F6 Hf1 Ta1 (Fm-3m, no. 225) was studied in hybrid DFT (HSE06) (remark: doubtful: a missing or small moment may come from starting with too little spin, or none), where its lowest ω_opt(Γ) (< 0 if imaginary) equals -1156 cm^-1.
I1 O6 Sr2 (P4/mnc, no. 128) was studied in DFT (r2SCAN), where its Fermi-level DOS projected onto Sr 4d orbitals (per eV per Sr atom) equals 0.008, its Fermi-level DOS projected onto I 5p orbitals (per eV per I atom) equals 0.00 and its Fermi-level DOS projected onto O 2p orbitals (per eV per O atom) equals 0.17.
Within r²SCAN+DMFT at 600 K, wolframite NiWO4 is found to have a magnetic-ion character at the poorer band edge in DMFT, set to 0 if gapless or if a wide band determines the gap of 7 %.
Within PET-MAD-S 1.6 (machine-learned potential), In3Ga3P5As (P3m1) is found to have a C44 of 32.94 GPa, a Poisson's ratio νH in the Hill approximation of 0.268, a Vickers hardness (empirical model) of 5.646 GPa, a vL (polycrystal) of 5.044 km s⁻¹, a S-wave velocity of the polycrystalline material of 2.840 km s⁻¹ and a Debye temperature derived from elastic moduli of 329.0 K.
Within r²SCAN with spin–orbit coupling, At1 F1 Rb1 (I4/mmm, no. 139) is found to have a r²SCAN energy gap with spin-orbit interaction of 0.67 eV.
A freestanding sheet of Pt1 S1 Se3 Zr1 (Pm, no. 6) (thickness 1 layer) was studied in r²SCAN+D3(BJ), where its heat of formation equals -0.9 eV per atom.
Within DFT (r2SCAN), B1 Be2 F2 K1 O3 (R32, no. 155) (C2 before optimization) is found to have a relative energy vs. the R-3c polymorph of 0.00 meV atom⁻¹.
Cr1 Fe2 Rh1 (I-4m2, no. 119) was studied in DFT (r2SCAN), where its K0 equals 162 GPa.
B4 Ta1 Ti1 (I-4m2, no. 119) was studied in DFT (r2SCAN), where its atomic volume equals 9 Å³/atom.
Sn3Pb5 (P-43m) was studied in PET-MAD-S 1.6 (machine-learned potential), where its heat of formation equals 0.1 eV per atom.
Within hybrid DFT (HSE06), ZnSnP2(100) on a Ga2AsP(001) [zincblende (100)] substrate, coincidence cell 4 (remark: not checked against measurements) is found to have a valence band offset ΔEv (positive if lower in Ga2AsP) of -0.14 eV and a conduction band offset ΔEc (positive if lower in Ga2AsP) of -0.18 eV.
Hf5 Mo1 N6 (C2/m, no. 12) was studied in DFT (r2SCAN), where its elastic shear modulus equals 148 GPa and its Young modulus equals 379 GPa.
Within hybrid DFT (HSE06), Ce1 Cs2 Pm1 S4 (P2/m, no. 10) (remark: 4f levels left out) is found to have a calculated E_gap of 2.7 eV.
Within r²SCAN+rVV10, Ag1 Cs1 Hf1 Se1 Te2 (P2_1/m, no. 11) is found to have an average Bader volume of Cs of 37.3 Å3, an average Bader volume of Ag of 21.1 Å3, an average Bader volume of Hf of 14.3 Å3, an average Bader volume of Te of 41.5 Å3 and an average Bader volume of Se of 31.6 Å3.
Within r²SCAN+U, Ba2 Ce1 O6 Sb1 (C2/m, no. 12) is found to have a mean Ba on-site force constant of 83 N/m, a mean Ce on-site force constant of 238 N/m, a mean Sb on-site force constant of 565 N/m and a mean O on-site force constant of 161 N/m.
Fe2 Ge2 Y1 (I4/mmm, no. 139) ((001) in-plane biaxial strain of +2.25%) was studied in DFT (PBEsol), where its density of states N(E) averaged over approximately EF ± 0.2 eV equals 0.955 states/eV per atom, its largest local spin magnetic moment μ_spin equals 0.001 μ_B and its elastic strain energy equals 5.726 meV atom⁻¹.